Compound	Symmetry	Theory	Result
double perovskite Sr<sub>2</sub>GdSbO<sub>6</sub>	-	r²SCAN	rms displacement of Sb along the a axis at 298 K 0.053 Å; rms displacement of Sb along the b axis at 298 K 0.053 Å; root-mean-square displacement of antimony along the c axis at 298 K 0.053 Å; rms displacement of O along the a axis at 298 K 0.089 Å; rms displacement of O along the b axis at 298 K 0.092 Å; root-mean-square displacement of oxygen along the c axis at 298 K 0.091 Å
NiIrTe<sub>6</sub>	R-3, No. 148	r²SCAN	elastic stiffness C15 0.6 GPa